First-principles data

Calculations on F on O's site next to N on O's site in alpha-Al2O3 (R-3c) with HSE yield a (0/2-) level relative to the valence band maximum of 7.92 eV and a (0/2-) level's depth below the conduction band minimum of 0.19 eV.